When Sc5Ru4Cu (P4/mmm) is calculated with DFT (r2SCAN), the computed electronic band gap is 0.0 eV.

We ran hybrid DFT (HSE06) on SrAuBi (P-6m2) and found that its computed electronic band gap is 0.0 eV.